Q: What does DD-r2SCANH with spin-orbit coupling give for Na3Sb2Br9 (C2)?
A: The computed bandgap energy is 2.31 eV.

Q: What does hybrid DFT (HSE06) give for Hf2ZrTiS8 (P2/m) (+4.5% [010] uniaxial strain)?
A: The computed bandgap energy is 1.14 eV.

Task: estimate the DFT-PBE result for SrPbTiSnO6 (R3m) (+0.75% [0001] uniaxial strain).
Answer: computed bandgap energy 2.84 eV

Q: What does r2SCAN+D4 give for bismuth(III) bromide (P42/m)?
A: The computed bandgap energy is 1.55 eV.

Q: What does TPSS give for HgAl2C2 (P-3m1)?
A: The computed bandgap energy is 0.00 eV.

Q: What does r2SCAN+rVV10 give for KLaRuSi (P4/nmm)?
A: The computed bandgap energy is 0.00 eV.

Q: What does hybrid DFT (HSE06) give for Rb2Na2BaP2 (P21/m)?
A: The computed bandgap energy is 1.37 eV.

Q: What does HSE06@PBE give for BaSrNBr (P2/m)?
A: The computed bandgap energy is 2.22 eV.

Q: What does DD-r2SCANH with spin-orbit coupling give for CsRbCl2 (P4/mmm)?
A: The computed bandgap energy is 8.60 eV.

Q: What does hybrid DFT (HSE06) give for RuSbAs (P21/c)?
A: The computed bandgap energy is 0.73 eV.

Task: estimate the r2SCAN+D4 result for (C6O2Br4)(Cl2) (P21/c).
Answer: computed bandgap energy 1.27 eV

Task: estimate the DFT (r2SCAN) result for ZnBe4O5 (I-4).
Answer: computed bandgap energy 5.70 eV

Q: What does DFT (r2SCAN) give for SrCaAl4Se8 (P422)?
A: The computed bandgap energy is 3.43 eV.

Q: What does hybrid DFT (HSE06) give for LiTiPdGa (F-43m)?
A: The computed bandgap energy is 1.15 eV.

Q: What does HSEsol give for TiSiC2 (R3m) (-0.75% isotropic strain within the (0001) plane)?
A: The computed bandgap energy is 2.00 eV.

Q: What does GW (G₀W₀@r2SCAN) give for AlAsSe3 (Cmc21) (start: r²SCAN)?
A: The computed bandgap energy is 1.84 eV.

Task: estimate the hybrid DFT (HSE06) result for In3NP2 (P3m1).
Answer: computed bandgap energy 0.00 eV

Task: estimate the hybrid DFT (HSE06) result for Li2HgSI2 (Cmc21).
Answer: computed bandgap energy 4.02 eV

Q: What does hybrid DFT (HSE06) give for cobalt pyroborate (P-1)?
A: The computed bandgap energy is 4.51 eV.

Task: estimate the HSE06@PBE result for InAlN2 (P3m1) (-2.4% isotropic strain within the (10-10) plane).
Answer: computed bandgap energy 2.14 eV
Experiment gives Al0.5In0.5N (alloy, wurtzite, P63mc) an optical gap of 2.56 eV (film, sputtered on sapphire, degenerate n-type 10^20-10^21 cm-3, Burstein-Moss shifted).

Task: estimate the hybrid DFT (HSE06) result for K2ZrSnS4 (P2/c).
Answer: computed bandgap energy 1.74 eV

Task: estimate the hybrid DFT (HSE06) result for PdAsSe (P213).
Answer: computed bandgap energy 0.00 eV

Q: What does DFT-PBEsol give for beta-cristobalite SiO2 (I-42d) (+3% biaxial strain in the (001) plane, other dimensions held)?
A: The computed bandgap energy is 5.67 eV.
In experiments on unstrained SiO2 (amorphous, fused silica), the band gap is 9.0 eV (298 K).

Task: estimate the hybrid DFT (HSE06) result for defect chalcopyrite zinc gallium telluride.
Answer: computed bandgap energy 1.80 eV
In the lab, ZnGa2Te4 (I-4) shows a band gap of 1.35 eV (defect chalcopyrite, 298 K, structure assignment uncertain).

Q: What does DFT (r2SCAN) give for uranyl dichloride (I4/mmm)?
A: The computed bandgap energy is 1.72 eV.

Q: What does r2SCAN+rVV10 give for In3Bi2 (P-3m1)?
A: The computed bandgap energy is 0.00 eV.

Q: What does hybrid DFT (HSE06) give for BaAg2GeS4 (I-42m)?
A: The computed bandgap energy is 1.65 eV.
Measurements on BaAg2GeS4 (I-42m) find a band gap of 2.12 eV (tetragonal).

Q: What does r2SCAN+rVV10 give for carbon (R-3m) (-1% isotropic strain within the (0001) plane)?
A: The computed bandgap energy is 0.00 eV.
When unstrained C (diamond, Fd-3m) is measured, the band gap is 5.4 eV (298 K).

Q: What does DFT (r2SCAN) give for TiNbAu (P4/nmm)?
A: The computed bandgap energy is 0.00 eV.

Task: estimate the HSEsol result for Cu2Mg2Se2S (P-3m1) (spin-restricted).
Answer: computed bandgap energy 1.74 eV

Q: What does hybrid DFT (HSE06) give for Na2Zn(CO3)2 (R-3)?
A: The computed bandgap energy is 5.74 eV.

Q: What does hybrid DFT (HSE06) give for MnGeTe2 (Pm)?
A: The computed bandgap energy is 0.37 eV.